- FeRh4Ir4 (I4/mmm): r2SCAN + SOC orbital contribution to the Fe magnetic moment with spins oriented along the c axis 0.085 μ_B, orbital contribution to the Rh magnetic moment with spins oriented along the c axis 0.003 μ_B, orbital moment per Fe atom (M ∥ a) 0.090 μ_B, orbital moment per Rh atom (M ∥ a) -0.001 μ_B